Simulation summary

When monoclinic InFe2O4 (Cm, #8) is calculated with r²SCAN+U, the calculated Eg (direct) is 0.48 eV.

We ran HSE06 on monoclinic europium calcium oxyborate (Ca4EuO(BO3)3) (Cm, #8) and found that its calculated Eg (direct) is 3.57 eV.

When AgIrF6 (R-3) is calculated with HSE06, the calculated Eg (direct) is 1.39 eV.

We ran HSE06 on Ca3Ti2Si4O14 (C2/c) and found that its calculated Eg (direct) is 2.57 eV.

We ran HSE06 on triclinic C6H6Cl2CuN4 (P-1, #2) and found that its calculated Eg (direct) is 3.34 eV.

We ran HSE06 on tetragonal In3CuSb2Te2 (P-4m2, #115) and found that its calculated Eg (direct) is 0.49 eV.

We ran r²SCAN+rVV10 on triclinic C18H13Cl2NO2 (P-1, #2) and found that its calculated Eg (direct) is 2.94 eV.

When monoclinic C6H12N2O6P2Zn2 (P21/c, #14) is calculated with r²SCAN+rVV10, the calculated Eg (direct) is 5.78 eV.

When Ag2MnF8 (P-3m1) is calculated with HSE06, the calculated Eg (direct) is 2.45 eV.

We ran r²SCAN+U on monoclinic K2FeH3P2O8F2 (P21, #4) and found that its calculated Eg (direct) is 3.20 eV.

When tetragonal Sc2O2Te (I4/mmm, #139) is calculated with HSE06, the calculated Eg (direct) is 2.49 eV, the calculated electronic band gap Eg with SOC included is 0.55 eV and the calculated direct gap Eg,dir with spin-orbit coupling included is 2.46 eV.

We ran r²SCAN0 on pyrochlore dysprosium titanate (remark: 4f levels left out) and found that its calculated Eg (direct) is 5.66 eV.